{"formula": "LiHg2AlSe4", "sg": "I-4", "xc": "AM05", "cell volume [Å³]": 414.8, "number of atoms in the cell": 16}
{"formula": "HfSnTe4 (hafnium tin telluride)", "sg": "#164", "xc": "r2SCAN+rVV10", "unit cell volume (Z = 1) [Å³]": 192.6, "volume per atom [Å³]": 32.11}
{"formula": "YCuSn intermetallic", "sg": "#194", "xc": "r2SCAN meta-GGA", "unit cell volume [Å³]": 131.2, "number of atoms in the cell": 6}
{"formula": "WPt5 intermetallic", "sg": "#65", "xc": "EAM (force field)", "conventional cell volume [Å³]": 186.5, "number of formula units Z": 2}
{"formula": "CaLaZnCu intermetallic", "sg": "#156", "xc": "optPBE-vdW", "volume of the unit cell [Å³]": 107.2, "number of formula units Z": 1}
{"formula": "Cd3MnS3Se", "sg": "#123", "xc": "DFT (PBEsol)", "remark": "not the ground state", "cell volume V (8 atoms) [Å³]": 158.2}
{"formula": "Pt2Si", "sg": "I4/mmm", "xc": "optB88-vdW", "unit-cell volume (Z = 2) [Å³]": 95.61}
{"formula": "β-germanium telluride", "xc": "DFT (PBE)", "unit cell volume [Å³]": 218.5, "number of formula units Z": 4, "volume per atom [Å³]": 27.32}
{"formula": "Ta2Ga intermetallic", "sg": "#139", "xc": "r2SCAN meta-GGA", "conventional cell volume [Å³]": 101.9, "number of atoms in the cell": 6}
{"formula": "Nb3TiC2N2", "sg": "#25", "xc": "DFT (PBEsol)", "unit cell volume (Z = 1) [Å³]": 84.13, "volume per atom [Å³]": 10.52}
{"formula": "face-centered cubic niobium", "xc": "DFT (PBEsol)", "cell volume [Å³]": 72.36, "number of atoms in the cell": 4, "volume per atom [Å³]": 18.09}
{"formula": "Ba2TiSnO6 (barium titanium tin oxide)", "sg": "#123", "xc": "DFT (PBE)", "cell volume V (Z = 1) [Å³]": 138.2}
{"formula": "CsFeZrSe3 (cesium iron zirconium selenide)", "sg": "#11", "xc": "r2SCAN+rVV10", "unit cell volume [Å³]": 328.9, "number of atoms in the cell": 12, "volume per atom [Å³]": 27.41}
{"formula": "GePb2", "sg": "#164", "xc": "DFT (PBE)", "cell volume [Å³]": 220.9, "number of atoms in the cell": 6, "volume per atom [Å³]": 36.82}
{"formula": "boron subphosphide (B6P)", "sg": "#166", "xc": "r2SCAN0", "cell volume V (hexagonal axes) [Å³]": 362.5, "number of atoms in the cell": 42}
{"formula": "Cs2MnVF6", "sg": "Fm-3m", "xc": "r2SCAN meta-GGA", "unit cell volume (40 atoms) [Å³]": 632.8, "volume per atom [Å³]": 15.82}
{"formula": "Rb3Cl2Br", "sg": "#187", "xc": "PBE+D3(BJ)", "unit-cell volume [Å³]": 224.5, "number of atoms in the cell": 6, "volume per atom [Å³]": 37.41}
{"formula": "MgLuYAl intermetallic", "sg": "#216", "xc": "PET-OMat-S (machine-learned potential)", "volume of the conventional unit cell (16 atoms) [Å³]": 385.3}
{"formula": "strontium peroxide (SrO2)", "sg": "#15", "xc": "DFT (PBEsol)", "unit cell volume (12 atoms) [Å³]": 178.2, "volume per atom [Å³]": 14.85}
{"formula": "RbNiSbO4", "sg": "#148", "xc": "PBE+U", "cell volume V (hexagonal axes) [Å³]": 743.4, "number of formula units Z": 6}
{"formula": "CoFe intermetallic", "sg": "#166", "xc": "DFT (PBE)", "unit cell volume (hexagonal axes, 6 atoms) [Å³]": 68.16}
{"formula": "PdTi3Te6 (palladium titanium telluride)", "sg": "#148", "xc": "r2SCAN meta-GGA", "unit cell volume (hexagonal axes, Z = 3) [Å³]": 762.9, "volume per atom [Å³]": 25.43}
{"formula": "Li2NbO3 (lithium niobium oxide)", "sg": "#71", "xc": "r2SCAN meta-GGA", "cell volume (12 atoms) [Å³]": 109.7}
{"formula": "Cu3ZnPo4", "sg": "#121", "xc": "r2SCAN+rVV10", "cell volume V (Z = 2) [Å³]": 448.6}